Computed values

| Compound | Symmetry | Method | Volume-normalised absorption cross-section of a small spherical particle in water over 400–700 nm [μm²/μm³] | Volume-normalised absorption cross-section of a small spherical particle in water over 700–1350 nm [μm²/μm³] |
|---|---|---|---|---|
| Yb-Ni-Zn compound YbNi$_2$Zn$_3$ | No. 191 | r2SCAN | 18 | 5.2 |
| Sc-Hf-Ir compound Sc$_2$HfIr | No. 63 | r2SCAN | 18 | 5.3 |
| Ba$_2$Pd$_4$GeAs$_3$ | No. 115 | r2SCAN | 30 | 6.9 |
| Ca-Pt-Ag-Sn compound Ca$_2$Pt$_3$AgSn$_4$ | No. 115 | r2SCAN | 30 | 5.9 |